DFT results

crystal; symmetry; method; remark; net spin moment [μB/atom]
Na4LiMg2AlF12; R3; DFT-r2SCAN; -; 0.00
U₅C₃S₂; No. 166; DFT-r2SCAN; the magnetic order is undecided; 0.00